MgAl2SiP4 [I-42m] by the Wannier-Mott model (on r²SCAN's masses and permittivity) (remark: by the Wannier-Mott model) => computed binding energy of the exciton associated with the optical gap 0.04 eV